## MgCa4Si2N6 (Fddd, no. 70)
r2SCAN meta-GGA results
heat capacity at 50 K and constant volume: 29 J/(mol K)
heat capacity at 100 K and constant volume: 91 J/(mol K)
heat capacity at 200 K and constant volume: 183 J/(mol K)
heat capacity at 298 K and constant volume: 235 J/(mol K)
heat capacity at 600 K and constant volume: 294 J/(mol K)
heat capacity at 1000 K and constant volume: 312 J/(mol K)

## Sr8N4S (F-43m, no. 216)
r2SCAN+rVV10 results
heat capacity at 50 K and constant volume: 99 J/(mol K)
heat capacity at 100 K and constant volume: 195 J/(mol K)
heat capacity at 200 K and constant volume: 274 J/(mol K)
heat capacity at 298 K and constant volume: 299 J/(mol K)
heat capacity at 600 K and constant volume: 317 J/(mol K)
heat capacity at 1000 K and constant volume: 322 J/(mol K)

## MnS2O6F2 (P-3)
r2SCAN+U+rVV10 results
heat capacity at 50 K and constant volume: 50 J/(mol K)
heat capacity at 100 K and constant volume: 94 J/(mol K)
heat capacity at 200 K and constant volume: 146 J/(mol K)
heat capacity at 298 K and constant volume: 180 J/(mol K)
heat capacity at 600 K and constant volume: 234 J/(mol K)
heat capacity at 1000 K and constant volume: 257 J/(mol K)

## holmium phosphide (HoP5) (P2_1/m, no. 11)
r2SCAN meta-GGA results
heat capacity at 50 K and constant volume: 26.4 J/(mol K)
heat capacity at 100 K and constant volume: 63.0 J/(mol K)
heat capacity at 200 K and constant volume: 107.4 J/(mol K)
heat capacity at 298 K and constant volume: 126.6 J/(mol K)
heat capacity at 600 K and constant volume: 143.4 J/(mol K)
heat capacity at 1000 K and constant volume: 147.0 J/(mol K)

## intermetallic ErPdTl (P-62m, no. 189)
r2SCAN meta-GGA results
heat capacity at 50 K and constant volume: 43.2 J/(mol K)
heat capacity at 100 K and constant volume: 63.9 J/(mol K)
heat capacity at 200 K and constant volume: 71.7 J/(mol K)
heat capacity at 298 K and constant volume: 73.5 J/(mol K)
heat capacity at 600 K and constant volume: 74.4 J/(mol K)
heat capacity at 1000 K and constant volume: 74.7 J/(mol K)

## Ni2MnTi3P6O24 (R3, no. 146)
r2SCAN+U results
heat capacity at 50 K and constant volume: 76 J/(mol K)
heat capacity at 100 K and constant volume: 227 J/(mol K)
heat capacity at 200 K and constant volume: 450 J/(mol K)
heat capacity at 298 K and constant volume: 587 J/(mol K)
heat capacity at 600 K and constant volume: 778 J/(mol K)
heat capacity at 1000 K and constant volume: 846 J/(mol K)

## Ho2O2S (P-3m1, no. 164)
r2SCAN meta-GGA results
heat capacity at 50 K and constant volume: 20.5 J/(mol K)
heat capacity at 100 K and constant volume: 51.5 J/(mol K)
heat capacity at 200 K and constant volume: 88.5 J/(mol K)
heat capacity at 298 K and constant volume: 105.0 J/(mol K)
heat capacity at 600 K and constant volume: 119.0 J/(mol K)
heat capacity at 1000 K and constant volume: 122.5 J/(mol K)

## intermetallic Ti5Sn3 (P6_3/mcm, no. 193)
r2SCAN meta-GGA results
heat capacity at 50 K and constant volume: 48.0 J/(mol K)
heat capacity at 100 K and constant volume: 116.8 J/(mol K)
heat capacity at 200 K and constant volume: 170.4 J/(mol K)
heat capacity at 298 K and constant volume: 185.6 J/(mol K)
heat capacity at 600 K and constant volume: 196.0 J/(mol K)
heat capacity at 1000 K and constant volume: 198.4 J/(mol K)

## magnesium hafnium oxide (Mg2HfO4) (Fd-3m, no. 227)
r2SCAN meta-GGA results
heat capacity at 50 K and constant volume: 14.0 J/(mol K)
heat capacity at 100 K and constant volume: 44.1 J/(mol K)
heat capacity at 200 K and constant volume: 100.8 J/(mol K)
heat capacity at 298 K and constant volume: 130.9 J/(mol K)
heat capacity at 600 K and constant volume: 161.0 J/(mol K)
heat capacity at 1000 K and constant volume: 169.4 J/(mol K)

## lanthanum copper antimonide (La3Cu3Sb4) (I-43d, no. 220)
r2SCAN meta-GGA results
heat capacity at 50 K and constant volume: 109 J/(mol K)
heat capacity at 100 K and constant volume: 196 J/(mol K)
heat capacity at 200 K and constant volume: 234 J/(mol K)
heat capacity at 298 K and constant volume: 242 J/(mol K)
heat capacity at 600 K and constant volume: 248 J/(mol K)
heat capacity at 1000 K and constant volume: 249 J/(mol K)

## ZrHf2GeO8 (I-42m, no. 121)
r2SCAN meta-GGA results
heat capacity at 50 K and constant volume: 31 J/(mol K)
heat capacity at 100 K and constant volume: 86 J/(mol K)
heat capacity at 200 K and constant volume: 170 J/(mol K)
heat capacity at 298 K and constant volume: 220 J/(mol K)
heat capacity at 600 K and constant volume: 274 J/(mol K)
heat capacity at 1000 K and constant volume: 289 J/(mol K)

## RbLaW2O8 (C2/m)
r2SCAN meta-GGA results
heat capacity at 50 K and constant volume: 54 J/(mol K)
heat capacity at 100 K and constant volume: 114 J/(mol K)
heat capacity at 200 K and constant volume: 188 J/(mol K)
heat capacity at 298 K and constant volume: 229 J/(mol K)
heat capacity at 600 K and constant volume: 276 J/(mol K)
heat capacity at 1000 K and constant volume: 290 J/(mol K)

## cesium zinc bromide (Cs2ZnBr4) (Pnma, no. 62)
r2SCAN+rVV10 results
heat capacity at 50 K and constant volume: 113.4 J/(mol K)
heat capacity at 100 K and constant volume: 148.4 J/(mol K)
heat capacity at 200 K and constant volume: 166.6 J/(mol K)
heat capacity at 298 K and constant volume: 170.8 J/(mol K)
heat capacity at 600 K and constant volume: 173.6 J/(mol K)
heat capacity at 1000 K and constant volume: 174.3 J/(mol K)

## ZnAgPO4 (P2_1/c, no. 14)
r2SCAN meta-GGA results
heat capacity at 50 K and constant volume: 37.1 J/(mol K)
heat capacity at 100 K and constant volume: 66.5 J/(mol K)
heat capacity at 200 K and constant volume: 102.2 J/(mol K)
heat capacity at 298 K and constant volume: 123.9 J/(mol K)
heat capacity at 600 K and constant volume: 154.7 J/(mol K)
heat capacity at 1000 K and constant volume: 166.6 J/(mol K)

## intermetallic HfRuIrAl (F-43m, no. 216)
r2SCAN meta-GGA results
heat capacity at 50 K and constant volume: 19.6 J/(mol K)
heat capacity at 100 K and constant volume: 55.6 J/(mol K)
heat capacity at 200 K and constant volume: 84.0 J/(mol K)
heat capacity at 298 K and constant volume: 92.0 J/(mol K)
heat capacity at 600 K and constant volume: 97.6 J/(mol K)
heat capacity at 1000 K and constant volume: 99.2 J/(mol K)

## FeInAs2O8 (I-4m2, no. 119)
r2SCAN+U results
heat capacity at 50 K and constant volume: 34 J/(mol K)
heat capacity at 100 K and constant volume: 98 J/(mol K)
heat capacity at 200 K and constant volume: 179 J/(mol K)
heat capacity at 298 K and constant volume: 220 J/(mol K)
heat capacity at 600 K and constant volume: 271 J/(mol K)
heat capacity at 1000 K and constant volume: 288 J/(mol K)